Ta<sub>3</sub>Ca/a-HfO<sub>2</sub> | r2SCAN with HSE06 band edges (remark: a learned potential made the glass; doubtful) | Φ<sub>Bp</sub>: 4.51 eV
dhcp Au | PBEsol + SOC | plasma frequency: 8.3 eV | v<sub>F</sub>,rms: 1.20 ×10⁶ m/s | ħω_ln: 8.6 meV | ħω̄_2: 10 meV | λ⟨ω²⟩: 23 meV² | phonon energy at which the cumulative electron-phonon coupling λ(ω) reaches half its total: 9.0 meV; vs experiment: Au (Fm-3m): plasma energy 9 eV
rhombohedral intermetallic SrPdPtSn (space group R3m) | r2SCAN | Drude plasma energy ħΩ_p: 5.83 eV | Fermi-surface rms average of v<sub>F</sub>: 8.46 ×10⁵ m/s | product of electrical resistivity ρ and carrier mean free path λ: 13.0 ×10⁻¹⁶ Ω m² | ħω_p,min: 2.62 eV | largest principal value of ω<sub>p</sub>: 6.90 eV | ρ × λ (best axis): 9.51 ×10⁻¹⁶ Ω m²
Ca2Ag3 (space group Cmce) | r2SCAN | average Ca Bader charge: 1.36 e | average Ag Bader charge: -0.91 e
rhombohedral Cs<sub>3</sub>K<sub>3</sub>CdCl<sub>8</sub> (cesium potassium cadmium chloride) (space group R-3m) | r2SCAN+rVV10 | mean Bader basin volume V<sub>Bader</sub> of Cs: 38.0 Å³ | mean Bader basin volume V<sub>Bader</sub> of K: 21.5 Å³ | mean Bader basin volume V<sub>Bader</sub> of Cd: 16.4 Å³ | mean Bader basin volume V<sub>Bader</sub> of Cl: 35.8 Å³
tetragonal MoZnSb (molybdenum zinc antimonide) (space group I4mm) | r2SCAN+D3(BJ)+SOC | calculated bandgap energy: 0.00 eV
rhombohedral Bi<sub>2</sub>Te<sub>2</sub>Se(0001) covered by cubic PbS(111) | r2SCAN+rVV10 | work of separation: 0.31 J m-2 | closest atomic contact across the interface: 3.51 Å
tetragonal CsNaCdS<sub>2</sub> (cesium sodium cadmium sulfide) (space group I-4m2) | HSE06 | calculated bandgap energy: 2.75 eV
CuZn2AlS4 (space group I-42m), holes | r2SCAN + SOC | (PF/τ)_max (300 K): 15 ×10¹⁰ W/(m K² s) | (PF/τ)_max (600 K): 34 ×10¹⁰ W/(m K² s) | (PF/τ)_max (900 K): 41 ×10¹⁰ W/(m K² s)
tetragonal intermetallic Ni<sub>3</sub>Ga (space group I4/mmm), uniaxially strained by +1.5% along [110] | HISS | calculated bandgap energy: 0.00 eV; vs experiment: unstrained Ni3Ga (Cu3Au type, Pm-3m): band gap 0 eV (a metal, no gap)
trigonal Ge<sub>2</sub>Si<sub>3</sub>C<sub>3</sub> (space group P3m1), [11-20], [1-100] shear strain component = +4.5% | PBEsol (remark: without LO-TO splitting) | highest phonon wavenumber at q = 0 (without LO–TO splitting): 804 1/cm
orthorhombic CIF<sub>3</sub> (space group Cmce) | r2SCAN+rVV10 | shortest C–F distance: 1.33 Å | shortest C–I distance: 2.17 Å
orthorhombic Mg<sub>2</sub>OSe (space group Pmmn), 300 K | r2SCAN | lattice thermal conductivity κ<sub>L</sub> in the a direction: 6.5 W/m·K | LTC along the b-axis: 11 W/m·K | c-axis phonon thermal conductivity k<sub>ph</sub>: 5.6 W/m·K
cubic intermetallic U<sub>3</sub>Ni<sub>3</sub>Sn<sub>4</sub> (space group I-43d), neutral tin vacancy defect, under tin-rich conditions | r2SCAN | unrelaxed defect formation energy: 2.68 eV | change in total magnetization: 0.1 Bohr magnetons
cubic intermetallic TaMnCo<sub>4</sub> (space group F-43m) | r2SCAN | saturation magnetisation μ_0M_s: 1.47 T | spin polarisation P(E<sub>F</sub>): -38 %
tetragonal ScFeSi (scandium iron silicide) (space group I4/mmm) | r2SCAN | enthalpy of formation: -0.57 eV per atom
cubic intermetallic Nb<sub>6</sub>Ir<sub>7</sub>Al<sub>16</sub> (space group Fm-3m) | r2SCAN | K<sub>0</sub>: 189 GPa
tetragonal Ni<sub>5</sub>PdSbTe<sub>2</sub> (space group I4mm) | r2SCAN | average Ni Bader charge: -0.02 e | average Pd Bader charge: -0.18 e | average Sb Bader charge: 0.28 e | average Te Bader charge: 0.00 e
monoclinic intermetallic La<sub>2</sub>CoSn<sub>2</sub> (space group C2/m) | r2SCAN | average La Bader charge: 1.36 e | average Co Bader charge: -0.53 e | average Sn Bader charge: -1.09 e
monoclinic K<sub>2</sub>Fe(CO<sub>3</sub>)<sub>2</sub> (space group C2/m) | r2SCAN+U | electron effective mass along [010]: 2.4 m_e | electron effective mass along a direction 10° from [001]: 21 m_e
hexagonal ordered Sc<sub>2</sub>In<sub>0.5</sub>Ga<sub>0.5</sub>N (space group P-6m2), sulfur substituting for nitrogen, 1 out of 8 | r2SCAN | cell parameter a: 3.292 Å | unit-cell edge length c: 14.42 Å | avg. dopant–NN distance (6 neighbors): 2.422 Å | lattice volume change on a per-atom basis: 2.884 %
tetragonal Al<sub>3</sub>NAs<sub>2</sub> (space group I-4m2), uniaxially strained by +1.5% along [110] | r2SCAN | strain energy: 1.603 meV per atom | uniaxial stress (tension positive): 1.966 GPa
BaZn2Sn2O7 (space group I4/mmm) | r2SCAN | calculated derivative of the smallest direct gap with respect to ln V: -10.6 eV | bulk modulus: 162 GPa
CaIrGe3 (space group I4mm) | PBEsol + SOC | plasma frequency: 4.0 eV | v<sub>F</sub>,rms: 0.59 ×10⁶ m/s | density of states at the Fermi level for both spins: 0.33 per eV per atom | electron–phonon mass-enhancement parameter λ: 0.47 | λ<sub>tr</sub>: 0.46 | phonon energy at which the cumulative transport electron-phonon coupling reaches half its total: 13 meV